DFT results

When Na2MnInSe4 in P2/m is calculated with r2SCAN meta-GGA, the energy above hull (E_hull) is 17 meV/atom, the energy of cohesion is 3.23 eV/atom, the total density of states (TDOS) at EF is 0.22 per eV per atom, the Sommerfeld constant without mass enhancement is 4.16 mJ/(mol K²) and the theoretical density is 4.83 g/cm³.